crystal  symmetry  functional  result
LaYSe₂  R3̄m, no. 166  r²SCAN+rVV10  Bader volume averaged over La sites 23.7 Å3; Bader volume averaged over Y sites 16.0 Å3; Bader volume averaged over Se sites 31.7 Å3
NdCoSb2  P4/nmm  r²SCAN  Bader volume averaged over Nd sites 20.5 Å3; Bader volume averaged over Co sites 14.6 Å3; Bader volume averaged over Sb sites 29.8 Å3
C₁₇H₁₆N₂O₃  P1̄, no. 2  r²SCAN+rVV10  Bader volume averaged over C sites 9.7 Å3; Bader volume averaged over H sites 6.2 Å3; Bader volume averaged over O sites 15.7 Å3; Bader volume averaged over N sites 10.6 Å3
MgCo₃FeO₈  C2/m, no. 12  r²SCAN+U  Bader volume averaged over Mg sites 4.8 Å3; Bader volume averaged over Co sites 6.9 Å3; Bader volume averaged over Fe sites 7.5 Å3; Bader volume averaged over O sites 12.9 Å3
C2H8NO3P  P212121  r²SCAN+rVV10  Bader volume averaged over C sites 9.4 Å3; Bader volume averaged over H sites 4.4 Å3; Bader volume averaged over P sites 3.5 Å3; Bader volume averaged over O sites 17.7 Å3; Bader volume averaged over N sites 13.2 Å3
Rb₂TiTeSeS  C2/m, no. 12  r²SCAN+rVV10  Bader volume averaged over Rb sites 30.2 Å3; Bader volume averaged over Ti sites 11.3 Å3; Bader volume averaged over Te sites 55.8 Å3; Bader volume averaged over Se sites 41.8 Å3; Bader volume averaged over S sites 41.7 Å3
LiYbS₂  R3̄m, no. 166  r²SCAN  Bader volume averaged over Li sites 3.9 Å3; Bader volume averaged over Yb sites 14.0 Å3; Bader volume averaged over S sites 30.4 Å3
Nb₆VW₂  C2/m, no. 12  r²SCAN  Bader volume averaged over Nb sites 16.5 Å3; Bader volume averaged over V sites 12.1 Å3; Bader volume averaged over W sites 20.8 Å3
Ta₃Nb₂W  Imma, no. 74  r²SCAN  Bader volume averaged over Ta sites 17.3 Å3; Bader volume averaged over Nb sites 16.8 Å3; Bader volume averaged over W sites 20.2 Å3
Sc₅Co₂As  I4/mcm, no. 140  r²SCAN  Bader volume averaged over Sc sites 13.4 Å3; Bader volume averaged over Co sites 25.1 Å3; Bader volume averaged over As sites 32.9 Å3
Cr₅Ir  Cmmm, no. 65  r²SCAN  Bader volume averaged over Cr sites 12.0 Å3; Bader volume averaged over Ir sites 20.2 Å3
ScCu2Si  Cmcm  r²SCAN  Bader volume averaged over Sc sites 10.8 Å3; Bader volume averaged over Cu sites 15.2 Å3; Bader volume averaged over Si sites 16.8 Å3